HSE06+D3 run on silicon diselenide (P4̄m2, no. 115), freestanding sheet, 3-layer slab finished: cleavage energy = 0.2 J/m2
r2SCAN run on Ac₂InNi₂ (Cmmm, no. 65) finished: number of electrons in occupied 6d states per Ac atom = 2.3, occupied Ac 6d band centre relative to EF = -2.30 eV, number of electrons in occupied 5f states per Ac atom = 0.4, occupied Ac 5f band centre relative to EF = -1.80 eV, number of electrons in occupied 3d states per Ni atom = 8.9, occupied Ni 3d band centre relative to EF = -1.66 eV
PBEsol run on CaH₆IrNa (P4/nmm, no. 129), under biaxial strain of +1.6% in the (001) plane, other dimensions fixed finished: theoretical band-gap energy = 3.3 eV
r2SCAN+rVV10 run on a-Al₀.₃₉Hf₀.₃₇Mg₀.₂₄O₁.₅₆₅ (remark: a learned potential made the glass; this method failed its lab check; its conductivities tend to be low) finished: Allen-Feldman thermal conductivity at 300 K = 0.969 W/(m K), thermal diffusivity at 300 K = 0.374 mm²/s